Computed values

Compound, System, Theory, Remark, Result
a-(In2O3)0.481(ZnO)0.519, -, r²SCAN+rVV10, a learned potential made the glass, vibrational entropy at 300 K 2.78 k_B per atom; ZPE 58.4 meV per atom
infinite-layer CaCuO2, +0.75% uniaxial strain along [110], PBEsol+DMFT, -, electronic specific heat coefficient Cel/T 3.900 mJ/(mol K²)